- Ba₄SbTe₂I (space group Cmme, orthorhombic): r2SCAN E − E(I4/mmm ordering) 15.42 meV/atom
- CdMg₂Se₃ (space group Cc, monoclinic): r2SCAN+rVV10 and r2SCAN electron Fröhlich coupling constant 0.664, Eb (electron polaron) 22 meV, polaron mass for electrons 0.22 m₀, Fröhlich coupling constant α for holes 1.66, hole polaron stabilization energy 57 meV
- NbO₂ (space group P2₁/c, monoclinic): HSE06+SOC intrinsic Seebeck coefficient at 600 K with DOS scattering -920 μV K⁻¹, intrinsic Seebeck coefficient at 900 K with DOS scattering -642 μV K⁻¹
- ZrCu₃Se₄ (space group Amm2, orthorhombic): r2SCAN position of the reflectivity dip 390 nm, reflectivity at the dip 25 %